Computed values

According to HSE, barium zincate (BaZnO2) (P3_121) has a calculated bandgap energy of 3.9 eV. According to GGA-PBE, ordered In0.5Al0.5P (P-4m2) (-1.6% uniaxial strain along [110]) has a strain energy of 1.345 meV/atom and a uniaxial tensile stress (negative in compression) of -1.080 GPa. At the r²SCAN level, CaSn2S3 (P-3m1) (remark: without LO-TO splitting) shows an ω_max(Γ) of 259 cm-1. At the r2SCAN+rVV10 level, Na3I6Br (C2/m) (no spin) shows a ρ of 4.12 g/cm³ and an atomization energy per atom of 2.26 eV per atom. At the PET-MAD-S 1.6 (machine-learned potential) level, NbTaRuC (P-6m2) (remark: without LO-TO splitting) shows an ω_max(Γ) of 589 cm-1. According to HSE06 multiphonon and radiative capture coefficients in Shockley-Read-Hall statistics, the Li–O complex in 10-nm-thick Ga18In18N36 has a log₁₀ of the Shockley-Read-Hall (SRH) carrier lifetime of -8.74 s. At the r²SCAN level, CeAuSn (P6_3mc) shows an enthalpy of formation of -0.9 eV per atom. At the LAK level, RuCoAl2 (P4/mmm) (+2.25% shear strain between [110] and [001]) shows a DOS near E_F (about ±0.2 eV) of 0.431 states/eV per atom, an average v_F of 4.988 10⁵ m/s, a strain energy of 2.740 meV/atom and a shearing stress of 3.070 GPa. At the GGA-PBE level, TaOs (P4/nmm) shows a magnetic moment of 0.0 μB/atom. According to r²SCAN, Ti5W3B4N4 (Pmm2) has a shear modulus of 199 GPa and an elastic modulus of 489 GPa. According to r²SCAN, K2MgPd2 (P4/nmm) has a ρ of 3.00 g/cm³, an energy above the convex hull of competing phases of 135 meV/atom, an atomization energy per atom of 2.54 eV per atom and a total density of states (TDOS) at E_F of 0.44 per eV per atom. According to r²SCAN, KCuCrS3 (Cmcm) (remark: the magnetic order is undecided) has a maximum local moment m_max of 2.72 μ_B, a saturation magnetic polarisation J_s of 0.21 T, a magnitude of the spin polarisation of the Fermi-level density of states of 78 % and an energy gain of the FM state over the most stable alternative spin configuration of 2 meV per magnetic atom.